First-principles data

With AM05, we obtain for In<sub>2</sub>AlGaS<sub>4</sub> [C2] a volume of the unit cell of 392.1 Å³, a number of formula units Z of 2 and a volume per atom of 24.51 Å³. Calculations on RaCrS2 [P4/nmm] with r2SCAN meta-GGA yield a unit-cell volume (8 atoms) of 203.8 Å³. Calculations on CoFe<sub>2</sub>Zn [P4mm] with DFT (PBEsol) yield a volume of the unit cell (Z = 1) of 45.46 Å³. With DFT (PBEsol), we obtain for HfAs2 [Pnma] a cell volume of 219.5 Å³ and a number of formula units Z of 4. With r2SCAN meta-GGA, we obtain for Be4Al6O12S [I-43m] a conventional cell volume (Z = 2) of 508.3 Å³. Calculations on C15H16N2 [P-1] with r²SCAN+rVV10 yield a conventional cell volume (66 atoms) of 581.5 Å³. With r²SCAN+rVV10, we obtain for C<sub>17</sub>H<sub>14</sub>N<sub>2</sub>O [P-1] a unit cell volume of 633.1 Å³, a number of formula units Z of 2 and a volume per atom of 9.310 Å³. With r2SCAN meta-GGA, we obtain for MgCu<sub>2</sub>Ga [P6<sub>3</sub>/mmc] a cell volume V of 117.3 Å³ and a number of formula units Z of 2. Calculations on Pd<sub>2</sub>NiIn<sub>4</sub> [R-3m] with DFT (PBEsol) (remark: doubtful: two programs disagree under PBEsol) yield a unit-cell volume (hexagonal axes, Z = 3) of 416.5 Å³ and a volume per atom of 19.84 Å³. With r2SCAN meta-GGA, we obtain for half-Heusler LuNiSb [F-43m] a cell volume of 242.2 Å³ and a number of formula units Z of 4. With r2SCAN meta-GGA, we obtain for Ca<sub>3</sub>Hf<sub>3</sub>TaN<sub>8</sub> [R-3m] a cell volume V (hexagonal axes) of 608.9 Å³, a number of atoms in the cell of 45 and a volume per atom of 13.53 Å³. Calculations on PtRe2Se2Te4 [P-6m2] with r²SCAN+rVV10 yield a unit cell volume (9 atoms) of 229.2 Å³ and a volume per atom of 25.47 Å³. With DFT (PBEsol), we obtain for MgCuP [P4/nmm] a unit cell volume of 88.72 Å³, a number of formula units Z of 2 and a volume per atom of 14.79 Å³. With r²SCAN+U, we obtain for Ni<sub>7</sub>O<sub>8</sub> [Fm-3m] a cell volume V of 571.2 Å³, a number of atoms in the cell of 60 and a volume per atom of 9.520 Å³. With r2SCAN meta-GGA, we obtain for RbNdTa<sub>2</sub>O<sub>6</sub> [P2<sub>1</sub>/c] a unit cell volume (Z = 8) of 1048 Å³. With r²SCAN+rVV10, we obtain for Ga<sub>7</sub>AlSb<sub>8</sub> [F-43m] a unit cell volume (64 atoms) of 1826 Å³.